Calculated properties

formula, symmetry, method, theoretical maximum energy product [kJ/m³], spin-only magnetisation [T]
Zn₅Fe, "Cm, monoclinic", r²SCAN+SOC, 22, 0.33